According to DFT (r2SCAN), Ca2MgPt7P3 (I-4m2) has a net magnetic moment per f.u. of 0.00 Bohr magnetons.
According to r2SCAN+rVV10, ZnGa2Se4 (P-42m) has a net magnetic moment per f.u. of 0.00 Bohr magnetons.
According to DFT (r2SCAN), PdO2 (Pnnm) has a net magnetic moment per f.u. of 0.00 Bohr magnetons.
At the DFT (r2SCAN) level, MgAl2O4 spinel shows a net magnetic moment per f.u. of 0.00 Bohr magnetons.
At the HSEsol level, K2Cu4O3 (I-4m2) shows a net magnetic moment per f.u. of 0.00 Bohr magnetons.
At the DFT (LDA) level, FeRhPtAl (Pmmm) (remark: another spin order may be lower) shows a net magnetic moment per f.u. of 3.66 Bohr magnetons.
At the r2SCAN+U+rVV10 level, Fe2Cr4O15 (P1) shows a net magnetic moment per f.u. of 0.00 Bohr magnetons.
According to DFT (PBE), Li13Zn5Si2 (R3m) has a net magnetic moment per f.u. of 0.00 Bohr magnetons.
According to r2SCAN+U+rVV10, Ba3Ti2O6(O2) (C2/m) has a net magnetic moment per f.u. of 0.00 Bohr magnetons.
At the hybrid DFT (HSE06) level, Li3Ni4SbO8 (C2/m) shows a net magnetic moment per f.u. of 4.0 Bohr magnetons.
According to DFT (PBE), PrHBr2 (P63/mmc) (remark: 4f moments left out) has a net magnetic moment per f.u. of 0.00 Bohr magnetons.
At the DFT (r2SCAN) level, Hg2ZnBeS4 (I-4) shows a net magnetic moment per f.u. of 0.00 Bohr magnetons.
According to DFT (PBE), K2ZrF6 (C2/c) has a net magnetic moment per f.u. of 0.00 Bohr magnetons.
At the DFT (PBEsol) level, FeCoNi2 (F-43m) shows a net magnetic moment per f.u. of 5.62 Bohr magnetons.
According to r2SCAN+rVV10, Al19O24 (R-3) has a net magnetic moment per f.u. of 0.00 Bohr magnetons.
According to r2SCAN+rVV10, HgGeSb2 (I-42d) has a net magnetic moment per f.u. of 0.00 Bohr magnetons.